Q: What does PBEsol give for CoPdAg2In [#156] (biaxial ε∥ = +2.4%, (0001) plane) (remark: without LO-TO splitting)?
A: The maximum zone-center phonon frequency (no LO-TO splitting) is 188 1/cm.

Q: What does PBEsol+D3(BJ) give for wurtzite MgSe (biaxial ε∥ = +2%, (0001) plane) (remark: without LO-TO splitting)?
A: The maximum zone-center phonon frequency (no LO-TO splitting) is 285 1/cm.

Task: estimate the MACE-MPA-0 (machine-learned potential) result for Sc4PdNi2Cu [#166] (biaxial ε∥ = -0.5%, (10-10) plane) (remark: without LO-TO splitting).
Answer: maximum zone-center phonon frequency (no LO-TO splitting) 209 1/cm

Task: estimate the r2SCAN+rVV10 result for La2Se3 [Pnma] (remark: without LO-TO splitting).
Answer: maximum zone-center phonon frequency (no LO-TO splitting) 199 1/cm